SnHf$_3$O$_8$ [Immm, orthorhombic] by PBEsol => CBM effective mass 0.50 m₀
SnSi$_3$C$_4$ [P$\bar{4}$3m, cubic] by PBEsol => hole effective mass m$_h$* harmonically averaged over directions 0.598 m₀, isotropic shear modulus μ (Hill approximation) 147.7 GPa, Young's modulus E in the Hill approximation 354.3 GPa, maximum zone-centre vibrational frequency of the computational cell 781.9 cm-1, mixing energy relative to SiC and SnC in the F$\bar{4}$3m structure 87.70 meV atom⁻¹, ν$_H$ 0.199
CdPb3F8 [Pm-3m] by PBE => static ε$_r$ 22.8
Na2BeSiTe4 [I-42m] by r²SCAN+rVV10 => crystal density 4.61 g/cm³, E$_{coh}$ 3.19 eV atom⁻¹
BiSeCl [Pnma, orthorhombic] by r²SCAN+D4 => volume per atom 31.1 A^3/atom
CoYC [P4$_2$/mmc, tetragonal] by PBEsol => crystal density 6.05 g/cm³, total DOS at the Fermi energy 0.76 per eV per atom
Bi$_2$OS$_2$ [P4/nmm, tetragonal] by r²SCAN+rVV10 => crystal density 7.61 g/cm³, decomposition energy ΔE$_d$ (compound minus competing phases) -6 meV atom⁻¹, E$_{coh}$ 3.58 eV atom⁻¹
MoLu$_2$O$_6$ [C2/c, monoclinic] by r2SCAN => theoretical smallest valence-to-conduction band separation at the same k-point 2.05 eV
beryllium-doped GaSb containing 46 mol% GaAs, with a dopant concentration of 10^19.62 cm⁻³, grown at 400 °C and anion share 0.45 by r²SCAN => log10 of the solid solubility limit in atoms/cm³ 19.99, dopant supersaturation -0.128 eV
ZnCdS$_2$ [P3m1, trigonal] by PET-MAD-S 1.6 (machine-learned potential) => volume per atom 22.4 A^3/atom
Ti$_2$HfB$_4$ [P$\bar{4}$m2, tetragonal] by r2SCAN => crystal density 7.31 g/cm³, E$_{coh}$ 6.71 eV atom⁻¹, total DOS at the Fermi energy 0.337 per eV per atom
w-BN by PBEsol => lattice parameter a 2.542 Å, cell length c 4.205 Å; vs lab value: a = 2.55 Å (wurtzite, 300 K)